Computed values

| formula | space group | functional | result |
|---|---|---|---|
| GeHf$_{2}$Ir | P2$_{1}$/m | DFT (r2SCAN) | cell volume V 150.0 Å³; number of atoms in the cell 8; volume per atom 18.75 Å³ |
| Al$_{2}$B$_{3}$In$_{2}$N$_{7}$ | Imm2 | DFT (PBEsol) | unit cell volume (Z = 2) 264.3 Å³ |
| ordered Ta$_{0.5}$Nb$_{0.5}$C | C2/m | DFT (LDA) | unit-cell volume (16 atoms) 173.7 Å³ |
| CoCu$_{5}$Sc$_{6}$ | Immm | DFT (r2SCAN) | unit-cell volume 402.0 Å³; number of atoms in the cell 24 |